Calculated properties

MnPt3 [P63/mmc] by r²SCAN => E_form -0.44 eV per atom
Sc2Se3 [R-3] by r²SCAN => selenium electric field gradient (Vzz) -4.03 ×10²¹ V/m², selenium electric field gradient (EFG) asymmetry parameter 0.76
ReBaO4Cl [Pmn21, No. 31] by r²SCAN => mean net atomic charge of Ba from Bader analysis 1.69 e, mean net atomic charge of Re from Bader analysis 2.96 e, mean net atomic charge of O from Bader analysis -0.96 e, mean net atomic charge of Cl from Bader analysis -0.80 e
I4/mcm W2B(001) on C2/m Al2O3(100) by r2SCAN+rVV10 (remark: this method failed a lab check: work of separation) => work of separation 1.47 J/m²
Tc2InBa3O9 [P63/mmc, No. 194] by r²SCAN => N_5d(EF) of Ba in states/(eV·Ba atom) 0.056, N_5s(EF) of In in states/(eV·In atom) 0.001, N_5p(EF) of In in states/(eV·In atom) 0.021, N_4d(EF) of Tc in states/(eV·Tc atom) 1.68, N_2p(EF) of O in states/(eV·O atom) 0.28
P63/mmc Ti(10-10) on Fm-3m LiI(100) by r2SCAN+rVV10 (remark: this method failed a lab check: work of separation) => work of separation 0.929 J/m²
GaLaBa2O5 [P21/c, No. 14], temperature: 300 by Boltzmann equation in PET-MAD, on a structure that the potential relaxed and DFT didn't => Tr(κL)/3 at room temperature (BTE, ML interatomic potential) 1.29 W/(m·K), lattice contribution to the thermal conductivity at room temperature, maximum over all directions (Boltzmann transport, machine-learnt potential) 1.40 W/(m·K), lowest directional lattice thermal conductivity at room temperature from the Boltzmann transport equation with a machine-learning interatomic potential 1.19 W/(m·K), MLIP-based Boltzmann-transport lattice thermal conductivity anisotropy (highest/lowest direction) at room temperature 1.18, average lattice thermal conductivity without isotope scattering at room temperature from the Boltzmann transport equation with a machine-learned interatomic potential 1.29 W/(m·K), MLIP-BTE average phonon linewidth normalized by frequency at room temperature 4.23 %
NpNi2Rb2S4 [C2/m, No. 12] by HSE => theoretical band gap 0.00 eV
SnSi2O6 [C2/c] by r²SCAN => O 2p orbital occupancy per atom 5.1, DOS-weighted average of E − E_VBM over occupied O 2p states -2.59 eV
Bi3Cs3SeS5 [Cm, No. 8] by GGA-PBEsol => compression modulus 39 GPa
Rb2Sb2Te5 [P-1, No. 2] by r2SCAN+rVV10 => mass density 4.87 g/cm³, E_compound − E_competing phases 71 meV per atom, cohesion energy 2.67 eV per atom
BeZnO2 [I-42d, No. 122], (110)-oriented surface, top layer O, then ZnBe by r²SCAN => Δz of surface O (positive away from the slab center) -0.04 Å
Zn2Au4ScCa [R-3m, No. 166] by r²SCAN => perceptual lightness L* 84, a* (CIELAB colour) 1, yellowness (b*) 5, chroma in the CIE L*a*b* colour space 5
BiBaSbO6 [P-31c, No. 163], vacant antimony site (Va_Sb) by r2SCAN with HSE06 band edges => charge-state transition level (+3/+2) referenced to the VBM 0.81 eV, charge-state transition level (+3/+2) under the CBM 2.55 eV, charge-state transition level (+2/+1) referenced to the VBM 1.42 eV, charge-state transition level (+2/+1) under the CBM 1.94 eV, charge-state transition level (+1/0) referenced to the VBM 2.28 eV, charge-state transition level (+1/0) under the CBM 1.08 eV
Nb3S5 [P1, No. 1] by r²SCAN => mean net atomic charge of Nb from Bader analysis 1.61 e, mean net atomic charge of S from Bader analysis -0.96 e
AlGa6Sc [P4/mmm, No. 123] by r²SCAN => N_3d(EF) of Sc in states/(eV·Sc atom) 0.75, N_4s(EF) of Ga in states/(eV·Ga atom) 0.091, N_4p(EF) of Ga in states/(eV·Ga atom) 0.23, N_3p(EF) of Al in states/(eV·Al atom) 0.15
PtCaF6 [P-31c, No. 163], (11-20)-oriented surface, top layer F, then 2 F, from the bulk band edges by r²SCAN => surface ionization energy 8.15 eV
Al4CN2S [I-42m, No. 121] by HSE => E_form -0.97 eV per atom
MgCaRaP2 [Cmc21, No. 36] by r2SCAN+rVV10 => average Bader volume of Ra 33.2 Å3, average Bader volume of Ca 14.1 Å3, average Bader volume of Mg 6.8 Å3, average Bader volume of P 40.6 Å3
Zn4O3S [I-42m, No. 121] by r²SCAN => compression modulus 126 GPa
BiPt4La6 [Cmcm, No. 63] by r²SCAN => g(EF) 0.59 per eV per atom
Co2FeTi [P4/mmm, No. 123] by r²SCAN => titanium electric field gradient (Vzz) -0.08 ×10²¹ V/m², titanium electric field gradient (EFG) asymmetry parameter 0.00, absolute value of the nuclear quadrupole coupling constant of titanium 0.493 MHz, Ti NQR frequency ν_NQR (highest line) 0.106 MHz, iron electric field gradient (Vzz) 1.40 ×10²¹ V/m², iron electric field gradient (EFG) asymmetry parameter 0.00
LaSi2 [P6/mmm, No. 191], (11-20)-oriented surface by r²SCAN => vacuum work function 3.50 eV
In3LiAs2S2 [P-4m2, No. 115] by r2SCAN+rVV10 => magnetic moment per atom 0.00 Bohr magnetons per atom